* Ba2Sr4PbFe4O10Br6 in P-4m2, carriers: holes: HSE06 hybrid DFT (remark: or more, without spin-orbit coupling) HSE06 hole effective mass along the heaviest direction 50 m0